{"compound": "Cl6 Li1 Ru1", "space_group": "No. 2", "method": "HSE06", "magnetic moment [μB per formula unit]": 0.00}
{"compound": "Al5 Co4 Si1", "space_group": "No. 156", "method": "r2SCAN", "remark": "the magnetic order is undecided", "total magnetic moment per formula unit [μB]": 1.07}
{"compound": "manganese metasilicate clinopyroxene", "method": "r²SCANh", "remark": "in its own antiferromagnetic order", "total magnetic moment [μB per formula unit]": 0.00}
{"compound": "Ce1 K4 O12 Pu3", "space_group": "No. 12", "method": "r²SCAN+U", "magnetic moment [μB per formula unit]": 0.00}
{"compound": "HfCuAl", "space_group": "Amm2", "method": "r2SCAN", "magnetic moment [μB per formula unit]": 0.88}
{"compound": "KYS2", "space_group": "R-3m", "method": "HSE06", "magnetic moment per formula unit [μB]": 0.00}
{"compound": "Cr1 Na4 Rh3 S8", "space_group": "No. 166", "method": "r2SCAN", "total magnetic moment [μB per formula unit]": 0.00}
{"compound": "Ti7Sn4", "space_group": "P63/mmc", "method": "r2SCAN", "remark": "the magnetic order is undecided", "net moment [μB/formula unit]": 0.60}
{"compound": "Cu5 Ge2", "space_group": "No. 63", "method": "r2SCAN", "net moment [μB/formula unit]": 0.00}
{"compound": "Al1 Mn3 Si2", "space_group": "No. 99", "method": "r2SCAN", "remark": "the magnetic order is undecided", "magnetic moment [μB/formula unit]": 0.00}
{"compound": "As3 Ca1 Li3 Mn1", "space_group": "No. 148", "method": "HSE06", "total magnetic moment [μB per formula unit]": 0.00}
{"compound": "MoCo4Al3", "space_group": "P4/mmm", "method": "PBEsol+SOC", "remark": "another spin order may be lower", "total spin moment [μB/formula unit]": 3.05}
{"compound": "Heusler HoAu2In", "method": "PBEsol+SOC", "remark": "another spin order may be lower", "total magnetic moment [μB per formula unit]": 3.50}
{"compound": "LiBa2Mg2Ga5N8", "space_group": "P2/m", "method": "r2SCAN", "total magnetic moment [μB/formula unit]": 0.00}
{"compound": "Cr1 Mn3 W2", "space_group": "No. 166", "method": "LDA", "total magnetic moment [μB/formula unit]": 0.00}
{"compound": "tetragonal BaC2", "space_group": "I4/mmm", "method": "HSE06", "total magnetic moment per formula unit [μB]": 0.00}
{"compound": "Li2 Mn1 O2", "space_group": "No. 5", "method": "r²SCAN+rVV10", "total magnetic moment [μB per formula unit]": 0.00}
{"compound": "La8 Sn5 Te1", "space_group": "No. 82", "method": "r2SCAN", "total spin moment [μB/formula unit]": 1.84}
{"compound": "silver indium sulfide", "space_group": "No. 166", "method": "HSE06", "net moment per formula unit [μB]": 0.00}
{"compound": "Co5 Ni1 W2", "space_group": "No. 38", "method": "r2SCAN", "total magnetic moment [μB/formula unit]": 0.00}
{"compound": "NaCrZrF7", "space_group": "Cmcm", "method": "r²SCAN+U", "remark": "the magnetic order is undecided", "magnetic moment per formula unit [μB]": 0.00}
{"compound": "Fe1 Si1 Ti1", "space_group": "No. 62", "method": "r2SCAN", "total magnetic moment [μB per formula unit]": 1.99}
{"compound": "Ba1 S2 Zn1", "space_group": "No. 152", "method": "r2SCAN", "magnetic moment per formula unit [μB]": 0.00}
{"compound": "Cu2O(SeO4)", "space_group": "C2/m", "method": "r²SCAN+U", "magnetic moment [μB/formula unit]": 0.00}